- Fr3Pb2F7 (I4/mmm): r2SCAN shifted to the HSE06 gap+SOC n∞ 1.71, optical dielectric constant 2.94, refractive index n (λ = 589 nm) 1.76, birefringence in the long-wavelength limit 0.008, optical anisotropy Δn (589 nm) 0.016, Abbe number 22